First-principles data

compound & space group & system & method & remark & result \\
\hline
Sr3NiGa3 & C2/m & - & r2SCAN & - & density of states at the Fermi energy 0.61 per eV per atom \\
K$_2$SnTeO$_6$ & #146 & - & HSE06 & - & computed band-gap energy 4.4 eV \\
Ba$_2$BiSbO$_6$ & #148 & n-type carriers & r²SCAN + SOC & - & maximum PF/τ at 300 K 9.5 ×10¹⁰ W/(m K² s); maximum PF/τ at 600 K 31 ×10¹⁰ W/(m K² s); maximum PF/τ at 900 K 53 ×10¹⁰ W/(m K² s) \\
SrMnFeAs$_2$ & #119 & - & HSE06 & - & computed band-gap energy 0.5 eV \\
HoCuGe & #194 & - & r2SCAN & - & hyperbolic bandwidth 0.18 eV; average imaginary part of the interband relative permittivity (800–2500 nm) 27 \\
amorphous B62N29C9 at 3.236 g/cm³ & - & - & r²SCAN+rVV10 & a learned potential made the glass; the glass is under strong stress & isochoric specific heat capacity from harmonic phonons at 500 K 1.37 J/(g K); isochoric specific heat capacity from harmonic phonons at 600 K 1.54 J/(g K) \\
Sc4Ir7Ge6 & Im-3m & - & r2SCAN & - & Sc RMS displacement per axis at 298 K 0.093 Å; Ir RMS displacement per axis at 298 K 0.058 Å; Ge RMS displacement per axis at 298 K 0.064 Å \\
BaSrAuGe$_2$Si & #69 & - & r2SCAN & - & Ba 5d contribution to N(E$_F$) in states per eV per Ba atom 0.17; Sr 4d contribution to N(E$_F$) in states per eV per Sr atom 0.19; Au 5d contribution to N(E$_F$) in states per eV per Au atom 0.029; Ge 4s contribution to N(E$_F$) in states per eV per Ge atom 0.002; Ge 4p contribution to N(E$_F$) in states per eV per Ge atom 0.15; Si 3p contribution to N(E$_F$) in states per eV per Si atom 0.13 \\